Formula; Space group; Case; Theory; Electronic specific-heat coefficient γ [mJ/(mol K²)]; experiment
NdCo2As2 (101); #139; 7.4 Å film; PBEsol+DMFT; 14.035; -
W2Ru; P-3m1; on the lattice of V2Ru; PBEsol+DMFT; 7.110; -
TaMn2AlB4; Pmmm; -; PBEsol+DMFT; 51.056; -
HfTiW2Si4; #47; -; PBEsol+DMFT; 10.824; -
W3MoC4; #187; -; PBEsol+DMFT; 2.976; -
VSn2; #180; -; PBEsol+DMFT; 16.149; -
CuCo2Sn2; #51; +1.6% biaxial strain in the (100) plane; PBEsol+DMFT; 15.140; -
ZrTiSe3Te; #156; -; PBEsol+DMFT; 3.102; -
Mo5Co; Cmmm; -; PBEsol+DMFT; 42.210; -
Ni2CoGa; #216; -; PBEsol+DMFT; 54.04; -
Mn2B (dimanganese boride); #140; at 8 GPa; PBEsol+DMFT; 6.987; Mn2B (phase not stated) at ambient pressure: Sommerfeld coefficient = 13.761 mJ/(mol K²)
FePdS2; P-6m2; -; PBEsol+DMFT; 12.240; -